Calculated properties

Crystal & Symmetry & System & Functional & Remark & Result & measured \\
\hline
Ba$_2$TiO$_4$ & #14 & - & HSE06 & - & formation energy per atom -3.1 eV/atom & formation enthalpy = -2233.4 kJ/mol (monoclinic, 298 K) \\
Ag(001) on a MgGa$_2$O$_4$(001) (spinel structure) substrate & - & - & r²SCAN+rVV10 with HSE06 band edges & - & n-SBH 0.926 eV & - \\
Si2Te3 & P-31m & - & r²SCAN+rVV10 & - & interband contribution to ε$_2$ at 0.5 eV 5.6; interband contribution to ε$_2$ at 0.75 eV 6.4; interband contribution to ε$_2$ at 1 eV 3.1; interband contribution to ε$_2$ at 1.25 eV 3.4; interband contribution to ε$_2$ at 1.5 eV 5.3; interband contribution to ε$_2$ at 2 eV 8.2 & - \\
Ca$_2$SnGeN$_4$ & #31 & - & r²SCAN & - & average atomic basin volume of calcium from Bader analysis 13.3 Å³; average atomic basin volume of tin from Bader analysis 15.2 Å³; average atomic basin volume of germanium from Bader analysis 9.6 Å³; average atomic basin volume of nitrogen from Bader analysis 17.5 Å³ & - \\
Ba$_2$TiS$_4$ & #11 & S self-interstitial ($\mathrm{S_{i}}$) & r²SCAN+rVV10 with HSE06 band edges & - & (+2/0) thermodynamic transition level above the valence band edge 0.28 eV; (+2/0) thermodynamic transition level below the conduction band edge 3.02 eV; (0/−2) thermodynamic transition level above the valence band edge 2.64 eV; (0/−2) thermodynamic transition level below the conduction band edge 0.66 eV & - \\
NiIrAs$_6$ & #12 & - & r²SCAN & - & occupation n_4p per As atom 3.3; centre of gravity of the occupied As 4p states with respect to the Fermi energy -4.36 eV & - \\
MnP-type VS & - & +0.5% (001) biaxial strain & r²SCAN & - & minimum optical phonon frequency ω$_{min}$ at the Γ point (imaginary modes negative) 108.9 1/cm & - \\
Sc$_5$RuGa$_4$ & #123 & - & r²SCAN & - & Drude plasma frequency 3.31 eV; r.m.s. Fermi speed 4.51 ×10⁵ m/s; product of electrical resistivity ρ and carrier mean free path λ 22.7 ×10⁻¹⁶ Ω m²; minimum unscreened plasma frequency 3.04 eV; plasma frequency along the direction where it is highest 3.44 eV; product of resistivity and electron mean free path along the most favourable axis 22.2 ×10⁻¹⁶ Ω m² & - \\
calcium ferrite-type SrIn$_2$O$_4$ & - & Cl at the O position (ClO), direct coordinates 0.48 0.25 0.28, Wyckoff symbol 4c & r²SCAN with HSE06 band edges & further charges may be stable & (+1/0) thermodynamic transition level above the valence band edge 3.44 eV; (+1/0) thermodynamic transition level below the conduction band edge 0.02 eV & - \\
CuAuZnGeSe$_4$ & #82 & - & TPSSh & - & calculated lowest direct bandgap 0.441 eV & - \\
InOF(101) deposited on AlSb(110) & - & - & r²SCAN+rVV10 & - & W$_{sep}$ 1.52 J/m²; closest atomic contact across the interface 1.75 Å; interface dipole Δ 0.11 eV & - \\
Ca$_2$Pd$_7$ & #166 & - & r²SCAN & - & formation energy per atom -0.5 eV/atom & - \\